{"formula": "dibismuth tritelluride", "sg": "C2/m", "case": "interstitial Bi", "xc": "r2SCAN+rVV10 with HSE06 band edges", "remark": "further charges may be stable; From another starting structure this defect rearranged the whole cell, so a lower form exists, its energies are upper limits, and its levels may be wrong", "(3+/+) level relative to the valence band maximum [eV]": 0.44, "(3+/+) level's depth below the conduction band minimum [eV]": 0.10, "(+/0) level relative to the valence band maximum [eV]": 0.54, "(+/0) level's depth below the conduction band minimum [eV]": 0.00}
{"formula": "half-Heusler PdYSb", "case": "Sb vacancy", "xc": "r2SCAN with HSE06 band edges", "(+/0) level relative to the valence band maximum [eV]": 0.21, "(+/0) level's depth below the conduction band minimum [eV]": 0.23}
{"formula": "ordered CaZr0.5Ti0.5SiO5", "sg": "P-1", "case": "Nb-for-Ti substitution", "xc": "r2SCAN with HSE06 band edges", "remark": "further charges may be stable", "(+/0) level relative to the valence band maximum [eV]": 3.94}
{"formula": "GaNdBaO4", "sg": "P212121", "case": "Mg-for-Ga substitution", "xc": "HSE06", "remark": "4f levels left out", "(0/−) level relative to the valence band maximum [eV]": 0.92, "(0/−) level's depth below the conduction band minimum [eV]": 4.55}
{"formula": "MgGeAs2", "sg": "I-42d", "case": "Ge on As's site", "xc": "DD-RSH-CAM", "(+/0) level relative to the valence band maximum [eV]": 0.11, "(+/0) level's depth below the conduction band minimum [eV]": 1.61, "(0/−) level relative to the valence band maximum [eV]": 0.77, "(0/−) level's depth below the conduction band minimum [eV]": 0.95}
{"formula": "C4H2Cl2N4O2", "sg": "C2/c", "case": "H vacancy, Wyckoff position 8f (0.1, 0.07, 0.01)", "xc": "HSE06", "(+/0) level relative to the valence band maximum [eV]": 2.07, "(+/0) level's depth below the conduction band minimum [eV]": 1.43, "(0/−) level relative to the valence band maximum [eV]": 2.11, "(0/−) level's depth below the conduction band minimum [eV]": 1.39}
{"formula": "Al2SrSb2O7", "sg": "R32", "case": "N-for-O substitution, Wyckoff position 18f (-0.0, 0.61, 0.07)", "xc": "r2SCAN with HSE06 band edges", "(+/0) level relative to the valence band maximum [eV]": 0.12, "(+/0) level's depth below the conduction band minimum [eV]": 4.26, "(0/−) level relative to the valence band maximum [eV]": 2.04, "(0/−) level's depth below the conduction band minimum [eV]": 2.33}
{"formula": "monoclinic HfO2", "sg": "P21/c", "case": "interstitial N next to interstitial N", "xc": "HSE06", "remark": "N_i–N_i(+6) may not be converged", "(6+/4+) level relative to the valence band maximum [eV]": 0.33, "(6+/4+) level's depth below the conduction band minimum [eV]": 5.35}
{"formula": "Cu4Na2S3", "sg": "C2/m", "case": "Mg-for-Na substitution, atomic position 4i: 0.17, 0, 0.34", "xc": "r2SCAN with HSE06 band edges", "remark": "further charges may be stable", "(+/−) level relative to the valence band maximum [eV]": 0.71, "(+/−) level's depth below the conduction band minimum [eV]": 0.07}
{"formula": "GaCuSeS", "sg": "I212121", "case": "F-for-Se substitution", "xc": "r2SCAN with HSE06 band edges", "(+/−) level relative to the valence band maximum [eV]": 1.07, "(+/−) level's depth below the conduction band minimum [eV]": 0.67}
{"formula": "rhombohedral dysprosium oxide fluoride", "case": "C-for-O substitution", "xc": "r2SCAN with HSE06 band edges", "remark": "further charges may be stable; 4f levels left out", "(−/2−) level relative to the valence band maximum [eV]": 4.29, "(−/2−) level's depth below the conduction band minimum [eV]": 2.37}
{"formula": "Sn2PtFeTa2", "sg": "I-42d", "case": "Ga-for-Sn substitution", "xc": "r2SCAN with HSE06 band edges", "(0/−) level relative to the valence band maximum [eV]": 0.02, "(0/−) level's depth below the conduction band minimum [eV]": 1.38}
{"formula": "strontium hexafluorozirconate", "sg": "Cmme", "case": "Tm-for-Sr substitution", "xc": "HSE06", "remark": "further charges may be stable; 4f levels left out", "(+/0) level relative to the valence band maximum [eV]": 7.76, "(+/0) level's depth below the conduction band minimum [eV]": 0.96}
{"formula": "Y3CuO6", "sg": "P-1", "case": "interstitial H", "xc": "r2SCAN with HSE06 band edges", "(+/0) level relative to the valence band maximum [eV]": 1.45, "(+/0) level's depth below the conduction band minimum [eV]": 0.81}
{"formula": "hexagonal tungsten bronze-type aluminium trifluoride", "case": "Cl-for-F substitution, Wyckoff position 16h (0.18, 0.11, 0.53)", "xc": "HSE06", "(2+/+) level relative to the valence band maximum [eV]": 1.41, "(2+/+) level's depth below the conduction band minimum [eV]": 8.85, "(+/0) level relative to the valence band maximum [eV]": 2.28, "(+/0) level's depth below the conduction band minimum [eV]": 7.98}
{"formula": "chalcopyrite copper gallium ditelluride", "case": "Cu vacancy", "xc": "r2SCAN+rVV10 with HSE06 band edges", "(0/−) level relative to the valence band maximum [eV]": 0.03}
{"formula": "strontium thiocyanate", "sg": "C2/c", "case": "S on the N site", "xc": "r2SCAN with HSE06 band edges", "(+/0) level relative to the valence band maximum [eV]": 2.31, "(+/0) level's depth below the conduction band minimum [eV]": 2.70, "(0/−) level relative to the valence band maximum [eV]": 3.29, "(0/−) level's depth below the conduction band minimum [eV]": 1.72, "(−/2−) level relative to the valence band maximum [eV]": 3.43, "(−/2−) level's depth below the conduction band minimum [eV]": 1.58}
{"formula": "SrLi2GeS4", "sg": "I-42m", "case": "Li on the Ge site", "xc": "r2SCAN with HSE06 band edges", "(−/3−) level relative to the valence band maximum [eV]": 2.24, "(−/3−) level's depth below the conduction band minimum [eV]": 1.00}
{"formula": "amorphous TiO2", "case": "interstitial F, mean over sites", "xc": "HSE06", "remark": "this method failed its lab check; a learned potential made the glass; the carrier often lies away from the defect", "(0/−) level relative to the valence band maximum [eV]": 1.12, "(0/−) level's depth below the conduction band minimum [eV]": 3.12}
{"formula": "2H-moly disulfide", "sg": "P63/mmc", "case": "defect pair of a Nb-for-Mo substitution and a P-for-S substitution", "xc": "r2SCAN", "(0/−) level relative to the valence band maximum [eV]": 0.07, "(−/2−) level relative to the valence band maximum [eV]": 0.40}
{"formula": "Zn2La2O5", "sg": "Pnma", "case": "F-for-O substitution, Wyckoff 8d, x = 0.21, y = 0.52, z = 0.29", "xc": "HSE06", "(+/−) level relative to the valence band maximum [eV]": 3.05, "(+/−) level's depth below the conduction band minimum [eV]": 0.35}
{"formula": "SnAg2Se3", "sg": "Imm2", "case": "Sn on the Ag site", "xc": "HSE06", "(+/0) level relative to the valence band maximum [eV]": 0.05, "(+/0) level's depth below the conduction band minimum [eV]": 0.06}
{"formula": "chalcopyrite AgAlSe2", "sg": "I-42d", "case": "interstitial Se", "xc": "r2SCAN with HSE06 band edges", "remark": "further charges may be stable", "(+/0) level relative to the valence band maximum [eV]": 0.47, "(+/0) level's depth below the conduction band minimum [eV]": 1.84, "(0/2−) level relative to the valence band maximum [eV]": 2.06, "(0/2−) level's depth below the conduction band minimum [eV]": 0.25}
{"formula": "CaF2", "sg": "Fm-3m", "case": "O on F's site next to interstitial F", "xc": "PBE0", "(0/−) level relative to the valence band maximum [eV]": 4.27}